Computed values

formula  symmetry  theory  unit-cell volume (20 atoms) [Å³]
LaB3O6  C2  HSE06  225.4